- Pt5Pd2Ti2 (C2/m): r²SCAN CIELAB lightness L* 82, a* value -1, b* -3, CIELAB chroma C* 3
- InCuPd4 (C2/m): r²SCAN CIELAB lightness L* 80, a* value 0.00, b* 6, CIELAB chroma C* 6
- AuMg2Sc (P4mm): r²SCAN CIELAB lightness L* 82, a* value 4, b* 3, CIELAB chroma C* 5
- IrNbCa (P4/nmm): r²SCAN CIELAB lightness L* 69, a* value 2, b* 7, CIELAB chroma C* 7
- Sr3Si5 (Cmcm): r²SCAN CIELAB lightness L* 69, a* value -1, b* -2, CIELAB chroma C* 3
- Ag4SF3 (P2/c): r²SCAN CIELAB lightness L* 47, a* value 0.00, b* -2, CIELAB chroma C* 2
- GaPtMg2Sr (I4mm): r²SCAN CIELAB lightness L* 85, a* value 0.00, b* 11, CIELAB chroma C* 11
- tulameenite (CuPt2Fe): r²SCAN CIELAB lightness L* 83, a* value 2, b* -1, CIELAB chroma C* 2
- Ag10Pd2Sr (Fmmm): r²SCAN CIELAB lightness L* 85, a* value 2, b* 11, CIELAB chroma C* 11
- Al7Ir4Mg3 (C2/m): r²SCAN CIELAB lightness L* 71, a* value 1, b* 2, CIELAB chroma C* 3
- InAu5Ca4 (P4/mmm): r²SCAN CIELAB lightness L* 82, a* value 4, b* 3, CIELAB chroma C* 5
- Al6Ag2Pd (Immm): r²SCAN CIELAB lightness L* 69, a* value 29, b* -12, CIELAB chroma C* 32